Computed values

## Ag<sub>3</sub>BS<sub>4</sub> in Pmn2<sub>1</sub>
r2SCAN meta-GGA results
field gradient Vzz (B): 0.20 ×10²¹ V/m²
field gradient's asymmetry (B): 0.06
quadrupole coupling size (B): 0.192 MHz
highest NQR line (B): 0.096 MHz